P4mm BaTiO$_3$(100) with a P6$_3$/mmc AuSn(10$\bar{1}$0) overlayer was studied in r²SCAN+rVV10, where its smallest cross-interface atomic separation equals 2.13 Å and its interfacial dipole equals 0.0883 eV.

La$_2$BiO$_2$ (Cmce, No. 64) (temperature: 300, bands: hse06, doping: 20) was studied in Boltzmann transport in two models of scattering (r²SCAN's bands fitted to HSE06's, with spin-orbit coupling), where its two-signed thermopower at 300 K equals -268 μV K⁻¹.

Mg$_4$As$_2$O (I4/mmm, No. 139) was studied in r²SCANh, where its calculated energy band gap equals 2.13 eV.

I$\bar{4}$2d AgAlSe$_2$(101) with an I$\bar{4}$2d CdSnP$_2$(101) overlayer was studied in r²SCAN+rVV10, where its interfacial separation energy per unit area equals 0.91 J m-2 and its min. cross-interface atomic distance equals 2.45 Å.